Computed values

tetragonal Ni₂ScGe₂ in I4/mmm
functional: HSE06
unit-cell volume (10 atoms): 148.9 Å³

rhombohedral Pb₂Cd₂S₃Se in R-3m
functional: PET-OMAD-S (machine-learned potential)
cell volume (hexagonal axes): 555.1 Å³
number of formula units Z: 3

orthorhombic Co₂RhAl₃ in Cmmm
functional: HISS+SOC
unit cell volume (Z = 2): 139.8 Å³

cubic MgO (magnesium monoxide) in F-43m
functional: r²SCAN
unit cell volume: 94.68 Å³
number of formula units Z: 4

shandite-type Pd₃Pb₂S₂
functional: r²SCAN
volume of the conventional unit cell (hexagonal axes, Z = 3): 440.2 Å³

monoclinic Ca₂P₂S₆ in P2₁/c
functional: r²SCAN
unit cell volume: 443.8 Å³
number of formula units Z: 2

rhombohedral Sc₂CO in R-3m
functional: HSE06
cell volume (hexagonal axes, 24 atoms): 323.4 Å³

Ge5Si in P3m1
functional: PBEsol
unit-cell volume (6 atoms): 134.6 Å³

rhombohedral Hf₈BN₃O₄ in R-3m
functional: MACE-MPA-0 (machine-learned potential)
unit cell volume (hexagonal axes): 577.7 Å³
number of atoms in the cell: 48

orthorhombic MnZn₅ in Cmmm
functional: PBEsol
unit cell volume (12 atoms): 159.9 Å³

monoclinic Ga₂AlSb₃ in Pm
functional: PBEsol
unit cell volume: 345.8 Å³
number of formula units Z: 2

AgCl3 in R-3m
functional: LAK
unit cell volume (hexagonal axes, 12 atoms): 327.9 Å³

Nb3VN5 in Cm
functional: PET-MAD-S 1.6 (machine-learned potential)
unit cell volume (Z = 2): 194.6 Å³

CaYAu4 in Amm2
functional: r²SCAN
volume of the conventional unit cell (Z = 2): 257.3 Å³
volume per atom: 21.44 Å³

tetragonal NbAg₄ in I4/m
functional: PBEsol
conventional cell volume: 167.4 Å³
number of formula units Z: 2

WC-type tantalum(III) nitride
functional: r²SCAN
volume of the conventional unit cell (Z = 1): 21.54 Å³